{"compound": "Al5P2As3", "space_group": "Cm", "method": "PET-OMAD-S (machine-learned potential)", "elastic Debye temperature [K]": 408.3}
{"compound": "Mg3WN4", "space_group": "I-42m", "method": "GGA-PBEsol", "elastic Debye temperature [K]": 493.9}
{"compound": "ordered Mg0.8Zn0.2S0.8Te0.2", "space_group": "I-4", "method": "GGA-PBEsol", "elastic Debye temperature [K]": 291.0}
{"compound": "Sc3CuPd", "space_group": "P2/m", "method": "GGA-PBEsol", "elastic Debye temperature [K]": 308.1}